Simulation summary

Q: What does r²SCAN+U+rVV10 give for MnFe6In4AlO18 in P1?
A: The shear modulus G is 80 GPa and the Young's modulus (Y) is 211 GPa.

Q: What does DFT (r2SCAN) give for RhPdZn₄ in C2/m, monoclinic?
A: The shortest Rh–Zn distance is 2.63 Å and the shortest Pd–Zn distance is 2.66 Å.

Task: estimate the r²SCAN+U result for Mg₄VO₅ in I4/mmm, tetragonal.
Answer: calculated band gap 1.84 eV

Task: estimate the DFT (r2SCAN) result for PdPt₂Zn₈ in Immm, orthorhombic.
Answer: elastic constant C44 60.4 GPa, elastic constant C55 70.9 GPa and elastic constant C66 24.2 GPa

Task: estimate the DFT (r2SCAN) result for Mg₂Co₂In in Immm, orthorhombic.
Answer: density of states at the Fermi level 0.31 per eV per atom

Task: estimate the DFT (r2SCAN) result for Ti₄Mn₄Al in R-3, rhombohedral.
Answer: ρ_calc 5.50 g cm⁻³, cohesive energy 4.10 eV atom⁻¹ and DOS at the Fermi level 0.87 per eV per atom

Q: What does r²SCAN+U give for Ag₄MgMo₂Te₈O₂₄ in P1, triclinic?
A: The electron effective mass m* is 7.10 m₀.

Task: estimate the r²SCAN+U result for Sr₃CoMn₂O₉ in C2/m, monoclinic.
Answer: real part of the dielectric function at 633 nm 11 and ε″(633 nm) 7.5

Q: What does DFT (PBEsol) give for SrNa₆F₈ in R-3, rhombohedral?
A: The compression modulus is 44 GPa.

Task: estimate the DFT (r2SCAN) result for BaSr3Zr4O12 in Pm (at 300 K).
Answer: heat-carrier mean free path (median) 12 nm, thermal-conductivity-weighted median phonon group velocity 3.0 km s⁻¹ and median lifetime of heat-carrying phonons 4.2 ps

Q: What does DFT (r2SCAN) give for Li₂CoGeS₄ in Pc, monoclinic?
A: The 3d orbital population per Co atom (occupied states) is 7.4, the band center ε_3d − E_VBM of occupied Co states is -2.18 eV, the 4s orbital population per Ge atom (occupied states) is 1.2, the band center ε_4s − E_VBM of occupied Ge states is -10.08 eV, the 4p orbital population per Ge atom (occupied states) is 2.2 and the 3p orbital population per S atom (occupied states) is 4.9.

Task: estimate the r²SCAN+rVV10 result for Ni(001) on HfO2(100) (polar orthorhombic hafnia structure) (remark: this method failed a lab check: a work of adhesion's change between two substrates).
Answer: work of separation (WoS) 1.78 J/m², Wad (capped at 2γ_metal) 1.78 J/m² and equilibrium wetting angle θeq 113 degrees